DFT results

compound & space group & case & theory & remark & energy relative to the parallel start [meV per Co atom] \\
\hline
YCo3Ni2 & P6/mmm & spins 120° order & PBEsol & doubtful & 87.61 \\